Simulation summary

double perovskite Ba2InO6Ta by G₀W₀@r2SCAN → calculated difference between the direct and fundamental G0W0 band gaps without excitonic effects 0.00 eV
monoclinic MgO6Y2Zr [P21/c] by G₀W₀@r2SCAN → calculated difference between the direct and fundamental G0W0 band gaps without excitonic effects 0.28 eV